Q: What does r2SCAN+rVV10 give for SrLuInO4 [Pnma]?
A: The magnetic moment is 0.00 μB/formula unit.